Simulation summary

Formula, Symmetry, Method, Result
C14H14AgClN4O6, C2/c, r2SCAN+rVV10 shifted to the HSE06 gap, refractive index in the long-wavelength limit 1.77; ion-clamped dielectric constant 3.15; refractive index at 589 nm 1.82; static electronic birefringence 0.250; birefringence (λ = 589 nm) 0.283; Abbe number 25
Sr2H2Po, I4/mmm, r2SCAN shifted to the HSE06 gap+SOC, "refractive index in the long-wavelength limit 2.43; ion-clamped dielectric constant 5.90; refractive index at 589 nm 2.79; static electronic birefringence 0.033; birefringence (λ = 589 nm) 0.259; E_onset (direct absorption, α = 1/μm) 1.99 eV"